ZrTaGa (Fmmm) | r2SCAN | intraband plasma frequency 3.21 eV | root mean square (RMS) electron velocity on the Fermi surface 4.12 ×10⁵ m/s | resistivity–mean free path product (ρλ) 21.1 ×10⁻¹⁶ Ω m² | minimum plasma frequency 2.83 eV | ħω_p (max) 3.73 eV | ρλ product along the best axis 15.9 ×10⁻¹⁶ Ω m²
CaMgPd6 (P4/mmm, no. 123) | r2SCAN | average net Bader charge per Ca atom 1.33 e | average net Bader charge per Mg atom 1.62 e | average net Bader charge per Pd atom -0.49 e
AZTS (Ag2ZnSnS4) (I-42m, no. 121), Sn monovacancy | r2SCAN with HSE06 band edges (remark: further charges may be stable) | unpaired-electron count n_unp at a net charge of +2 0.00 | unpaired-electron count n_unp at a net charge of -1 1 | unpaired-electron count n_unp at a net charge of -2 0.00
Ba2MnCl6 (P2_1/c, no. 14) | r2SCAN+U+rVV10 | calculated smallest direct gap 4.35 eV
Mo3Pt3C (C2/m, no. 12) | r2SCAN | net magnetic moment μ 0.00 Bohr magnetons per atom
LaCrGe3 (P6_3/mmc, no. 194) | r2SCAN | root mean square atomic displacement (La, ∥ c, 298 K) 0.090 angstrom | rms displacement of La perpendicular to c at 298 K 0.081 angstrom | root mean square atomic displacement (Cr, ∥ c, 298 K) 0.079 angstrom | rms displacement of Cr perpendicular to c at 298 K 0.081 angstrom | root mean square atomic displacement (Ge, ∥ c, 298 K) 0.094 angstrom | rms displacement of Ge perpendicular to c at 298 K 0.076 angstrom
RhGa (P2_13, no. 198), (001) biaxial strain, ε_∥ = +2%, ε_⊥ = 0 | r2SCAN | mean distance to the closest neighbouring atom 2.539 angstrom | min. Ga–1NN distance 2.539 angstrom | largest Ga–ligand distance in the first coordination shell 3.046 angstrom
ZrTi2O (Cmmm, no. 65) | r2SCAN | average volume per atom 14.8 Å3/atom